Calculated properties

SnCu2BaSeS3 in P1; r²SCAN+rVV10; C44 20.8 GPa; C55 18.9 GPa; C66 17.8 GPa; C14 8.4 GPa; C15 3.8 GPa; C16 7.5 GPa
Al3Sc5Y in P63/mcm; r2SCAN meta-GGA; C11 141 GPa; C12 54.6 GPa; C13 26.3 GPa; C33 128 GPa; C44 52.1 GPa
InGeO3 in C2/c; r2SCAN meta-GGA; C44 24.4 GPa; C55 32.7 GPa; C66 51.6 GPa; C15 10.0 GPa; C25 -0.7 GPa; C35 11.1 GPa
Mg2YLa4 in R-3m; r2SCAN meta-GGA; C11 55.5 GPa; C12 25.9 GPa; C13 15.0 GPa; C33 73.2 GPa; C44 14.7 GPa; C14 8.1 GPa
Ga7Ni16Zr6 in Fm-3m; r2SCAN meta-GGA; C11 278 GPa; C12 124 GPa; C44 80.4 GPa
ZrGd2O5 in Cmcm; r2SCAN meta-GGA; C44 57.0 GPa; C55 60.9 GPa; C66 11.9 GPa
InPd2Mg in Cmcm; r2SCAN meta-GGA; C11 142 GPa; C12 114 GPa; C13 107 GPa; C22 196 GPa; C23 56.1 GPa; C33 192 GPa
Sr6Sb2AsP in P21/c; r²SCAN+rVV10; C46 -0.4 GPa
CeK2Si6O15 in C2/c; r2SCAN meta-GGA; C11 74.6 GPa; C12 25.3 GPa; C13 20.9 GPa; C22 75.2 GPa; C23 36.8 GPa; C33 104 GPa
MoWY2Si2C in Cm; r2SCAN meta-GGA; C46 7.4 GPa
Zn2Cu3La in Cmmm; r2SCAN meta-GGA; C11 137 GPa; C12 66.6 GPa; C13 74.6 GPa; C22 138 GPa; C23 87.1 GPa; C33 143 GPa
CoLaF7 in P21/c; r²SCAN+U; C44 45.1 GPa; C55 34.9 GPa; C66 29.4 GPa; C15 15.1 GPa; C25 -12.0 GPa; C35 8.3 GPa